First-principles data

With r2SCAN, we obtain for B2 titanium monoaluminide a cell volume (2 atoms) of 31.92 Å³ and a volume per atom of 15.96 Å³.

Calculations on rhombohedral arsenic with r²SCAN0 (remark: it relaxed far from the starting structure) yield a volume of the unit cell (hexagonal axes, 6 atoms) of 171.0 Å³ and a volume per atom of 28.50 Å³.

Calculations on AlVO4 in F-43m with PBE yield a unit cell volume (Z = 4) of 514.6 Å³ and a volume per atom of 21.44 Å³.

With PBEsol, we obtain for Mg2SrY in #123 a volume of the unit cell (4 atoms) of 122.0 Å³.

With r2SCAN, we obtain for Ge2NbSi2W in #12 a cell volume V of 177.4 Å³ and a number of atoms in the cell of 12.

With PBE, we obtain for CuInTi in #216 a cell volume V of 222.0 Å³ and a number of formula units Z of 4.

With r2SCAN, we obtain for As3Ca2Cd2K in #166 a conventional cell volume (hexagonal axes) of 705.7 Å³ and a number of formula units Z of 3.

Calculations on CrGa2NiRh4 in #123 with r2SCAN yield a cell volume of 106.2 Å³ and a number of atoms in the cell of 8.

Calculations on AtBr2Gd in #12 with r²SCAN+rVV10 yield a cell volume of 628.6 Å³ and a number of formula units Z of 4.

With PBEsol, we obtain for Rb2Sc2Bi2S in I4/mmm a cell volume of 449.8 Å³, a number of atoms in the cell of 14 and a volume per atom of 32.13 Å³.

Calculations on CoGeNiSi in #26 with PBEsol yield a unit cell volume (Z = 2) of 98.49 Å³.

With SevenNet-0 (machine-learned potential), we obtain for Cl6CsGe2Rb in #6 a volume of the unit cell of 357.0 Å³, a number of formula units Z of 1 and a volume per atom of 35.70 Å³.

With LDA, we obtain for InAl3Sb4 in P-43m a unit cell volume (8 atoms) of 240.0 Å³ and a volume per atom of 30.00 Å³.

Calculations on Ga3AlN4 in Cm with PBEsol yield a volume of the conventional unit cell of 180.3 Å³ and a number of formula units Z of 2.

Calculations on GeO4Sn in #60 with r²SCAN+rVV10 yield a unit cell volume of 251.3 Å³, a number of atoms in the cell of 24 and a volume per atom of 10.47 Å³.

With EAM (force field), we obtain for MoPd2 in #63 a volume of the unit cell (Z = 4) of 191.0 Å³ and a volume per atom of 15.92 Å³.

Calculations on As2Ru2Sr in #139 with r2SCAN yield a unit cell volume (Z = 2) of 198.9 Å³.

With MACE-MPA-0 (machine-learned potential), we obtain for Zr4AlN3 in Pm-3m a unit-cell volume of 114.9 Å³ and a number of atoms in the cell of 8.

Calculations on Hf2S2Se4Zr in #12 with rVV10 yield a volume of the unit cell (18 atoms) of 448.7 Å³.

Calculations on NbW7 in #123 with SevenNet-0 (machine-learned potential) yield a unit cell volume of 131.2 Å³ and a number of formula units Z of 1.

With PBEsol, we obtain for zinc-blende ZnSe in #216 a volume of the conventional unit cell of 179.5 Å³ and a number of formula units Z of 4.

With r2SCAN, we obtain for Bi7Cd4Sn in #3 a volume of the unit cell (Z = 1) of 395.9 Å³.

Calculations on Ag3AuBi4Sr4 in #215 with AM05 yield a conventional cell volume (Z = 1) of 359.6 Å³ and a volume per atom of 29.97 Å³.

With r²SCAN+U, we obtain for Cr3Li2O8Sb in #212 a unit-cell volume of 591.9 Å³ and a number of atoms in the cell of 56.